Calculated properties

derived from r²SCAN, and from the RPA on the lowest face (on RPBE's orbitals, with r²SCAN's relaxation) run on RaHfO3 in Pm-3m finished: Griffith fracture toughness (RPA) = 0.83 MPa √m